Computed values

PBE gives PbSn4SeTe4 in I4mm a unit cell volume (Z = 2) of 654.8 Å³. r2SCAN+D3(BJ) gives CdMgAt$_4$ in No. 88 a unit cell volume of 1051 Å³ and a number of atoms in the cell of 24. r²SCAN predicts that ZrHfP in No. 186 has a unit cell volume (Z = 2) of 124.2 Å³ and a volume per atom of 20.70 Å³. rev-vdW-DF2 gives Ge$_2$V$_2$Te$_5$ in No. 164 a unit cell volume (Z = 1) of 231.9 Å³. PBE+D3 predicts that LiBaB3S6 in Cc has a unit cell volume (Z = 4) of 968.0 Å³. PBEsol predicts that ZrHfSe$_4$ in No. 115 has a unit cell volume (6 atoms) of 138.4 Å³. rev-vdW-DF2 predicts that W$_2$NbTaSe$_8$ in No. 25 has a unit cell volume of 255.6 Å³ and a number of atoms in the cell of 12. r²SCAN predicts that Pt$_5$Gd$_3$Se in No. 139 has a unit cell volume of 725.4 Å³ and a number of atoms in the cell of 36. PBEsol gives Ga3AlPBiAs2 in Pm a unit cell volume of 192.0 Å³, a number of atoms in the cell of 8 and a volume per atom of 24.00 Å³. HISS predicts that 1T-PdSe2 in P-3m1 has a unit cell volume (3 atoms) of 61.40 Å³. PET-OMat-S (machine-learned potential) predicts that B2 CuZn has a unit cell volume (Z = 1) of 25.92 Å³. HSE06 gives CuZr$_2$Hf in No. 123 a unit cell volume of 81.00 Å³ and a number of formula units Z of 1. r²SCAN predicts that Pt$_{13}$Ni$_2$La$_3$ in No. 191 has a unit cell volume of 325.1 Å³ and a number of atoms in the cell of 18. vdW-DF3-opt1 predicts that AgCaSI in No. 166 has a unit cell volume (hexagonal axes) of 637.2 Å³, a number of atoms in the cell of 24 and a volume per atom of 26.55 Å³. PBE+U gives Cr$_2$TlLi$_3$F$_{12}$ in No. 147 a unit cell volume of 216.9 Å³, a number of atoms in the cell of 18 and a volume per atom of 12.05 Å³. TM gives CuLaAs$_2$ in No. 166 a unit cell volume (hexagonal axes) of 245.0 Å³, a number of formula units Z of 3 and a volume per atom of 20.42 Å³. PBEsol predicts that FeCuNaTeSe in No. 156 has a unit cell volume of 315.5 Å³ and a number of formula units Z of 3. optB86b-vdW predicts that hcp Pd has a unit cell volume (2 atoms) of 29.91 Å³. PBEsol predicts that In$_3$Ag$_3$Ni$_4$ in No. 10 has a unit cell volume of 163.8 Å³ and a number of formula units Z of 1. PBE predicts that V4Cr3Sn in Im-3m has a unit cell volume (Z = 2) of 217.9 Å³. SCAN gives EuNi2As2 in No. 139 a unit cell volume of 164.0 Å³ and a number of atoms in the cell of 10. PET-OMAD-S (machine-learned potential) predicts that Mg$_2$TeSe in No. 8 has a unit cell volume of 473.0 Å³ and a number of formula units Z of 4. vdW-DF-cx gives Ni$_2$InSb in No. 187 a unit cell volume of 67.99 Å³, a number of formula units Z of 1 and a volume per atom of 17.00 Å³. HSE06 predicts that Ni$_3$B in No. 167 has a unit cell volume (hexagonal axes, 24 atoms) of 234.1 Å³. SevenNet-0 (machine-learned potential) gives GaAlSrTe$_4$ in No. 23 a unit cell volume (14 atoms) of 475.3 Å³. r2SCAN+D4 gives stibnite Sb$_2$S$_3$ in No. 62 a unit cell volume of 497.8 Å³ and a number of atoms in the cell of 20. r2SCAN+rVV10 predicts that Th$_3$Bi$_2$Y$_2$O$_{12}$ in No. 139 has a unit cell volume (38 atoms) of 571.1 Å³. PBEsol gives Al$_2$CrTa$_3$C$_2$ in No. 156 a unit cell volume (8 atoms) of 106.8 Å³. rev-vdW-DF2 gives Nb$_3$B$_2$C$_2$ in No. 166 a unit cell volume (hexagonal axes) of 217.1 Å³ and a number of formula units Z of 3. HSE06 predicts that Ag16Ga15AlSe24S8 in P1 has a unit cell volume of 1549 Å³ and a number of formula units Z of 1. PET-OMAD-S+D3(BJ) (machine-learned potential) predicts that Al3NP2 in C222 has a unit cell volume of 385.8 Å³ and a number of atoms in the cell of 24. r²SCAN gives AuScGe in No. 216 a unit cell volume (12 atoms) of 242.8 Å³.